First-principles data

With BLYP, we obtain for ZrRuFeSn in P42/mmc (remark: doubtful: it includes the strain energy of another functional's geometry) an energy relative to the F-43m ordering of 6.449 meV atom⁻¹.